compound  symmetry  system  method  result
La<sub>3</sub>Ir<sub>2</sub>Cu<sub>3</sub>  Cmcm, #63  -  r2SCAN  absorption cross section per unit volume of a small sphere in water from 400 to 700 nm 14 μm²/μm³; absorption cross section per unit volume of a small sphere in water from 700 to 1350 nm 5.5 μm²/μm³
Zr3RhGa3  Cmcm  -  r2SCAN  ε<sub>1</sub> at 633 nm -2.8; dielectric loss factor ε″ at 633 nm wavelength 15
Ag2NiPdO4  P2/m  at 600 K  r2SCAN+U  lattice thermal conductivity κ<sub>L</sub> of an individual 100 nm crystallite along the a axis 5.4 W/m-K; κ<sub>L</sub> along b in a single 100 nm grain 8.3 W/m-K; c-axis κ<sub>ph</sub> within one 100 nm crystallite 6.6 W/m-K
In<sub>3</sub>Sn  I4/mmm, #139  -  r2SCAN  imaginary part of the interband dielectric function at 0.5 eV 130; imaginary part of the interband dielectric function at 0.75 eV 55; imaginary part of the interband dielectric function at 1 eV 29; imaginary part of the interband dielectric function at 1.25 eV 26; imaginary part of the interband dielectric function at 1.5 eV 33; imaginary part of the interband dielectric function at 2 eV 18